Calculations on trigonal Ga₄La₃Si₆ (P-3m1, No. 164) with r2SCAN yield a DOS at the Fermi level of 0.44 per eV per atom.
With r2SCAN, we obtain for rhombohedral ScLiS₂ (R-3m, No. 166) a bulk modulus K of 59 GPa.